Computed values

crystal, space group, system, theory, remark, result
As1 Mg1 Sb1 Sr2, #36, conduction electrons, r²SCAN + spin-orbit coupling, -, Seebeck coefficient S at T = 600 K and doping concentration 1e+18 cm⁻³ -509 μV K⁻¹; Seebeck coefficient S at T = 600 K and doping concentration 1e+19 cm⁻³ -314 μV K⁻¹; Seebeck coefficient S at T = 600 K and doping concentration 1e+20 cm⁻³ -147 μV K⁻¹; Seebeck coefficient S at T = 600 K and doping concentration 1e+21 cm⁻³ -65 μV K⁻¹
KSbP2S6, P21, electrons, r²SCAN + spin-orbit coupling, -, Seebeck coefficient S at T = 600 K and doping concentration 1e+18 cm⁻³ -711 μV K⁻¹; Seebeck coefficient S at T = 600 K and doping concentration 1e+19 cm⁻³ -512 μV K⁻¹; Seebeck coefficient S at T = 600 K and doping concentration 1e+20 cm⁻³ -314 μV K⁻¹; Seebeck coefficient S at T = 600 K and doping concentration 1e+21 cm⁻³ -116 μV K⁻¹
silica, #148, conduction electrons, HSE06 + spin-orbit coupling, -, Seebeck coefficient S at T = 600 K and doping concentration 1e+18 cm⁻³ -521 μV K⁻¹; Seebeck coefficient S at T = 600 K and doping concentration 1e+19 cm⁻³ -325 μV K⁻¹; Seebeck coefficient S at T = 600 K and doping concentration 1e+20 cm⁻³ -144 μV K⁻¹
calcium zirconate, #161, holes, HSE06 + spin-orbit coupling, -, Seebeck coefficient S at T = 600 K and doping concentration 1e+18 cm⁻³ 866 μV K⁻¹; Seebeck coefficient S at T = 600 K and doping concentration 1e+19 cm⁻³ 668 μV K⁻¹; Seebeck coefficient S at T = 600 K and doping concentration 1e+20 cm⁻³ 470 μV K⁻¹; Seebeck coefficient S at T = 600 K and doping concentration 1e+21 cm⁻³ 273 μV K⁻¹
B2 Nb1 O6 Rb1, #31, holes, HSE06 + spin-orbit coupling, -, Seebeck coefficient S at T = 600 K and doping concentration 1e+18 cm⁻³ 764 μV K⁻¹; Seebeck coefficient S at T = 600 K and doping concentration 1e+19 cm⁻³ 566 μV K⁻¹; Seebeck coefficient S at T = 600 K and doping concentration 1e+20 cm⁻³ 368 μV K⁻¹; Seebeck coefficient S at T = 600 K and doping concentration 1e+21 cm⁻³ 168 μV K⁻¹
ordered Mg0.5Cd0.5SnP2, #82, holes, r²SCAN + spin-orbit coupling, -, Seebeck coefficient S at T = 600 K and doping concentration 1e+18 cm⁻³ 652 μV K⁻¹; Seebeck coefficient S at T = 600 K and doping concentration 1e+19 cm⁻³ 454 μV K⁻¹; Seebeck coefficient S at T = 600 K and doping concentration 1e+20 cm⁻³ 265 μV K⁻¹; Seebeck coefficient S at T = 600 K and doping concentration 1e+21 cm⁻³ 106 μV K⁻¹
BaSnF4, P4/nmm, electrons, HSE06 + spin-orbit coupling, -, Seebeck coefficient S at T = 600 K and doping concentration 1e+18 cm⁻³ -626 μV K⁻¹; Seebeck coefficient S at T = 600 K and doping concentration 1e+19 cm⁻³ -428 μV K⁻¹; Seebeck coefficient S at T = 600 K and doping concentration 1e+20 cm⁻³ -230 μV K⁻¹; Seebeck coefficient S at T = 600 K and doping concentration 1e+21 cm⁻³ -55 μV K⁻¹
As4 Ba3 Si2, #15, holes, r²SCAN + spin-orbit coupling, "The undoped crystal's own electrons and holes change the coefficient by 10 μV/K or more up to 10¹⁹ per cm³ at 900 K, and the second set's often at heavier doping and lower temperature too. Those values hang on the gap, and on giving electrons and holes the same relaxation time. r2SCAN usually makes a gap too narrow. HSE06 gives these bands a gap of 1.32 eV", Seebeck coefficient S at T = 600 K and doping concentration 1e+18 cm⁻³ 723 μV K⁻¹; Seebeck coefficient S at T = 600 K and doping concentration 1e+19 cm⁻³ 525 μV K⁻¹; Seebeck coefficient S at T = 600 K and doping concentration 1e+20 cm⁻³ 327 μV K⁻¹; Seebeck coefficient S at T = 600 K and doping concentration 1e+21 cm⁻³ 136 μV K⁻¹